With DFT (PBE), we obtain for Na2Pt (P63/mmc) a volume of the unit cell (6 atoms) of 129.9 Å³.

With PET-OMat-S (machine-learned potential), we obtain for B2NAs (R3m) a volume of the unit cell (hexagonal axes) of 237.0 Å³ and a number of atoms in the cell of 24.

Calculations on BaPbS2 (Pm) with AM05 yield a volume of the unit cell (Z = 1) of 119.9 Å³.

With r²SCAN+rVV10, we obtain for InSb₃O₆ (P2₁/c) a volume of the unit cell (Z = 4) of 638.4 Å³ and a volume per atom of 15.96 Å³.

Calculations on Nb2W3 (C2/m) with DFT (PBEsol) yield a volume of the unit cell of 162.6 Å³ and a number of formula units Z of 2.

With DFT (PBEsol), we obtain for SnBi2As (C2/m) a volume of the unit cell of 227.4 Å³ and a number of atoms in the cell of 8.

Calculations on CoTi2 (Fm-3m) with DFT (PBEsol) yield a volume of the unit cell of 186.4 Å³ and a number of atoms in the cell of 12.

Calculations on Ga₄Ir₅Co₃Mn₄ (P4̄3m) with DFT (r2SCAN) yield a volume of the unit cell (16 atoms) of 213.3 Å³.